Computed values

Crystal	Space group	Functional	Cell volume [Å³]	Number of formula units Z
CsAsN2	Fd-3m	PET-OMat-S (machine-learned potential)	572.4	8